We ran SevenNet-l3i5 (machine-learned potential) on Pb2BeSnTe4 (P2/m, No. 10) (remark: without LO-TO splitting) and found that its maximum zone-center phonon frequency (no LO-TO splitting) is 126 cm^-1.
We ran r2SCAN on PtRhO2 (R-3m, No. 166) and found that its Pt 5d orbital occupancy per atom is 8.6, its barycentre of the filled part of the Pt 5d band referenced to the Fermi energy is -2.68 eV, its Rh 4d orbital occupancy per atom is 7.3, its barycentre of the filled part of the Rh 4d band referenced to the Fermi energy is -2.98 eV, its O 2p orbital occupancy per atom is 4.9 and its barycentre of the filled part of the O 2p band referenced to the Fermi energy is -6.13 eV.